Calculated properties

DFT-r2SCAN predicts that Mn2TaZr (space group P4/mmm) has a site moments (Zr) of -0.16 μB, a site moments (Ta) of -0.20 μB and a site moments (Mn) of 0.56 μB.
DFT-r2SCAN predicts that Ag2Sr5Zn (space group I4/mcm) has a site moments (Zn) of 0.20 μB.
DFT-r2SCAN predicts that Pd5Pt5V (space group P1) has a site moments (V) of -1.21 μB.
DFT-r2SCAN gives Ti2CrPd (space group P4/mmm) a site moments (Ti) of -0.37 μB and a site moments (Cr) of 1.22 μB.
DFT-r2SCAN predicts that Ni7V (space group P-6m2) has a site moments (V) of -0.39 μB.
DFT-r2SCAN gives HfTiFeIr (space group F-43m) a site moments (Hf) of -0.18 μB, a site moments (Ti) of -0.50 μB, a site moments (Fe) of 1.96 μB and a site moments (Ir) of 0.17 μB.
DFT-r2SCAN gives B2Co3V2 (space group Cmmm) a site moments (V) of -0.07 μB.
DFT-r2SCAN gives CaZr2Ni9 (space group R-3m) a site moments (Zr) of -0.07 μB.
r²SCAN+rVV10 predicts that Ag3PdBr8 (space group R-3m) has a site moments (Ag) of 0.15 μB and a site moments (Pd) of 0.17 μB.
DFT-r2SCAN gives AmMoN3 (space group C2/c) a site moments (Mo) of 0.08 μB.
r²SCAN+U gives H2MnO10P2V (space group P-1) a site moments (Mn) of 2.63 μB and a site moments (V) of 0.81 μB.
DFT-r2SCAN gives Sr5ZnGa2 (space group I4/mcm) a site moments (Zn) of 0.33 μB.
DFT-r2SCAN gives Fe15Mn2Sc2 (space group R-3m) a site moments (Sc) of -0.57 μB and a site moments (Mn) of 3.57 μB.
DFT-r2SCAN predicts that Co8Mg3Sc (space group P3m1) has a site moments (Sc) of -0.41 μB.
DFT-r2SCAN predicts that VCoNi6 (space group Amm2) has a site moments (V) of -0.88 μB and a site moments (Co) of 1.71 μB.
r²SCAN+rVV10 predicts that Cs3CaNp3S8 (space group R-3m) has a site moments (Np) of 3.20 μB.
DFT-r2SCAN predicts that HfFeAl (space group P-62m) has a site moments (Hf) of -0.19 μB.
r²SCAN+U gives AgCuO4Rh (space group Imma) a site moments (Ag) of 0.19 μB, a site moments (Cu) of -0.50 μB and a site moments (Rh) of 0.61 μB.
DFT-r2SCAN predicts that Ga2TiV5 (space group P-4m2) has a site moments (Ti) of -0.06 μB.
DFT-r2SCAN gives BCa2N2 (space group I4/mmm) a site moments (Ca) of 0.05 μB and a site moments (N) of 0.04 μB.
r²SCAN+U gives Cl8K2TlU (space group P2/m) a site moments (U) of 1.13 μB.
DFT-r2SCAN predicts that Ge2Ni9Sc (space group P4/mmm) has a site moments (Sc) of -0.04 μB.
r²SCAN+U gives BaFe(AsO4)2 (space group C2) a site moments (Fe) of 4.02 μB.
r²SCAN+U predicts that Ba2NiReO6 (space group Fm-3m) has a site moments (Ni) of 1.75 μB, a site moments (Re) of 0.49 μB and a site moments (O) of 0.05 μB. Experimentally, Ba2NiReO6 (six-layer hexagonal, P3m1) has an ordered moment of 1.6 μB (for Ni, along c, neutron powder diffraction).